{"compound": "orthorhombic intermetallic Mg14CrZn", "space_group": "Amm2", "method": "r2SCAN", "magnetic moment [μB/formula unit]": 0.00}
{"compound": "tetragonal intermetallic V2CrGa", "space_group": "P4/mmm", "method": "r2SCAN", "magnetic moment [μB/formula unit]": 0.00}
{"compound": "monoclinic lithium copper oxide LiCuO2", "space_group": "C2/m", "method": "r2SCAN", "magnetic moment [μB/formula unit]": 0.00}
{"compound": "monoclinic zinc gold tin sulfide ZnAu2SnS4", "space_group": "C2/m", "method": "r2SCAN", "net magnetic moment [μB/formula unit]": 0.00}
{"compound": "tetragonal potassium copper trifluoride", "space_group": "I4/mcm", "method": "PBEsol", "remark": "in its own antiferromagnetic order", "magnetic moment [μB/formula unit]": 0.00}
{"compound": "triclinic yttrium bismuth oxide YBi7O12", "space_group": "P1", "method": "r2SCAN", "magnetic moment [μB/formula unit]": 0.00}
{"compound": "CaLaCoNbO6", "space_group": "Pc", "method": "r2SCAN", "net magnetisation [μB per formula unit]": 0.00}
{"compound": "trigonal intermetallic CaMn2Bi2", "space_group": "P-3m1", "method": "N12", "remark": "not the ground state; doubtful: it relaxed to a cell whose proportions differ from the given one's by over 8%", "magnetic moment per formula unit [μB]": 5.92}
{"compound": "CsCl-type nickel titanium", "method": "LDA", "magnetic moment per formula unit [μB]": 0.00}
{"compound": "hexagonal thallium tantalum selenide TlTaSe3", "space_group": "P63mc", "method": "HSEsol", "magnetic moment [μB/formula unit]": 0.00}
{"compound": "monoclinic Y2Mn2B2C", "space_group": "C2/m", "method": "r2SCAN", "total magnetic moment [μB per formula unit]": 3.40}
{"compound": "monoclinic lithium protactinium niobium selenide Li12Pa3NbSe16", "space_group": "C2", "method": "r2SCAN", "total spin moment [μB/formula unit]": 0.00}
{"compound": "orthorhombic strontium manganese nitride Sr2MnN3", "space_group": "Cmce", "method": "r2SCAN", "magnetic moment [μB/formula unit]": 0.00}
{"compound": "orthorhombic erbium palladium silicide ErPdSi", "space_group": "Pmmn", "method": "r2SCAN", "remark": "4f moments left out", "magnetic moment [μB per formula unit]": 0.00}
{"compound": "cubic barium bismuth oxide Ba3Bi4O12", "space_group": "Im-3m", "method": "r2SCAN+rVV10", "total spin moment [μB/formula unit]": 0.00}
{"compound": "tetragonal strontium disulfide", "space_group": "I4/mcm", "method": "r2SCAN+rVV10", "total spin moment per formula unit [μB]": 0.00}